Simulation summary

We ran PBE0 on a H–vacancy defect pair (H_{i}–Vac_{O}) in α-quartz SiO2 and found that its transition level above valence band (+1/-1) is 5.58 eV.

When ZrMo2O8 (C2/m) ([100], [010] shear strain component = +2.25%) is calculated with HSE06+D3(BJ), the theoretical smallest direct gap is 4.755 eV, the energy relative to the unstrained cell is 1.013 meV/atom and the shear stress is 0.950 GPa.

We ran PET-OMat-S (machine-learned potential) on Cd2HgS2Te (Imm2) ((010) in-plane biaxial strain of +3%, no out-of-plane cell relaxation) and found that its lowest optical phonon at the zone centre (negative if imaginary) is 29.50 cm⁻¹.

We ran r2SCAN on Ba3Si2O7 (P21/c) and found that its bulk modulus is 65 GPa.

We ran r²SCAN+U on NiCo(TeO3)2 (C2) and found that its energy above hull is 46 meV/atom, its density is 5.44 g/cm³ and its formation energy with spin-orbit coupling is -1.189 eV/atom.

When Sr2Mg4Zn3Al (P-4m2) is calculated with r2SCAN, the reflectance (450 nm) is 57 %, the reflectance (550 nm) is 60 %, the reflectance (633 nm) is 70 % and the reflectance (650 nm) is 73 %.

We ran r2SCAN on LaIrPt (Imma) and found that its interband ε2 (3 eV) is 16 and its interband ε2 (5 eV) is 8.9.

We ran PET-OMat-S+D3(BJ) (machine-learned potential) on HfS2 (R-3m) (1.5 GPa) and found that its volume is 21 Å³/atom.